{"formula": "NiS₆F₂", "sg": "C2/m, monoclinic", "xc": "r²SCAN+rVV10", "vibrational contribution to the entropy at 50 K [J/(mol K)]": 28.8, "vibrational contribution to the entropy at 100 K [J/(mol K)]": 81.0, "vibrational contribution to the entropy at 200 K [J/(mol K)]": 173.7, "vibrational contribution to the entropy at 298 K [J/(mol K)]": 245.7, "vibrational contribution to the entropy at 600 K [J/(mol K)]": 388.8, "vibrational contribution to the entropy at 1000 K [J/(mol K)]": 500.4}
{"formula": "AlGeSe₃", "sg": "P3̄1m, trigonal", "xc": "r²SCAN+rVV10", "vibrational contribution to the entropy at 50 K [J/(mol K)]": 17.5, "vibrational contribution to the entropy at 100 K [J/(mol K)]": 55.5, "vibrational contribution to the entropy at 200 K [J/(mol K)]": 119.5, "vibrational contribution to the entropy at 298 K [J/(mol K)]": 164.0, "vibrational contribution to the entropy at 600 K [J/(mol K)]": 247.5, "vibrational contribution to the entropy at 1000 K [J/(mol K)]": 310.5}